When C10H13ClN4O (space group Cc) is calculated with r2SCAN+rVV10, the mean Bader effective charge Q_B of C is 0.53 e, the mean Bader effective charge Q_B of H is 0.10 e, the mean Bader effective charge Q_B of O is -1.21 e, the mean Bader effective charge Q_B of N is -1.30 e and the mean Bader effective charge Q_B of Cl is -0.24 e.
When holes in Pt9Cu3B5 (space group P-62m) is calculated with HSE06+SOC, the thermoelectric power at 600 K and a carrier density of 1e+18 cm⁻³ is -19 uV/K, the thermoelectric power at 600 K and a carrier density of 1e+19 cm⁻³ is -19 uV/K, the thermoelectric power at 600 K and a carrier density of 1e+20 cm⁻³ is -19 uV/K and the thermoelectric power at 600 K and a carrier density of 1e+21 cm⁻³ is -18 uV/K.
When half-Heusler NbIrGe is calculated with DFT-r2SCAN, the Ir–Ge nearest-neighbor distance is 2.59 Å and the Nb–Ir nearest-neighbor distance is 2.59 Å.
When a (010)-oriented surface of SrIrIn2 (space group No. 63) is calculated with r2SCAN+rVV10, the workfunction is 2.50 eV.